First-principles data

Compound; Space group; Method; Modulus of elasticity in shear [GPa]; Elastic modulus [GPa]; Poisson's ratio; ρ [g/cm3]; Bulk modulus B [GPa]; Elastic anisotropy index Aᵁ
La3CuAg2; P4/mmm, No. 123; DFT (r2SCAN); 18.8; 50.5; 0.35; 7.25; 54.4; 0.21